Simulation summary

PBEsol gives BiInF6 (P3) (remark: doubtful: it relaxed to a cell whose proportions differ from the given one's by over 8%) a unit cell volume of 427.7 Å³ and a number of atoms in the cell of 24.

r2SCAN+rVV10 gives InPb2Sn2 (I4/mmm) a volume of the conventional unit cell (Z = 2) of 281.9 Å³.

r2SCAN predicts that antifluorite Mg2Si has a unit cell volume of 254.5 Å³ and a number of formula units Z of 4.

rSCAN predicts that fluorite-type LaH2 (Fm-3m) has a volume of the unit cell of 181.9 Å³ and a number of atoms in the cell of 12.